DFT-r2SCAN gives hexagonal LaAl₃Ge₂ [P6₃/mmc] a CIELAB lightness of 84, a color coordinate a* of 3, a colour coordinate b* of -2 and a C* of 3.

r²SCAN shifted to the HSE06 gap + spin-orbit coupling predicts that cubic Cs₃Bi [Fm3̄m] has a direct-transition absorption coefficient α(589 nm) of 35 per μm and an ideal solar cell efficiency η (thickness L = 0.5 μm, direct absorption) of 13.1 %.